First-principles data

compound; symmetry; theory; result
Cs₂CoTeO₆; C2/m; r2SCAN+U; "energy above hull 41 meV/atom; density 4.95 g/cm³; formation energy with spin-orbit coupling -1.388 eV/atom"
NiPuF₆; R-3; r2SCAN+U; "energy above hull 61 meV/atom; density 5.88 g/cm³"